Within SevenNet-l3i5 (machine-learned potential), Zr6AgGa [Pm-3] is found to have a volume of the conventional unit cell of 170.7 Å³ and a number of atoms in the cell of 8.

Within DFT-HSE06, olivine LiInGeO4 is found to have a volume of the conventional unit cell of 327.6 Å³ and a number of formula units Z of 4.

TbBi3Se6 [P2_1/m] was studied in r2SCAN+rVV10, where its volume of the conventional unit cell equals 565.8 Å³, its number of atoms in the cell equals 20 and its volume per atom equals 28.29 Å³.

Co(VO)2(PO4)2 [P2_1/c] was studied in r2SCAN+U, where its volume of the conventional unit cell equals 339.3 Å³, its number of formula units Z equals 2 and its volume per atom equals 11.31 Å³.